DFT results

LaVN2 [No. 152]; GGA-PBEsol (remark: without LO-TO splitting); top zone-centre optical mode: 774 1/cm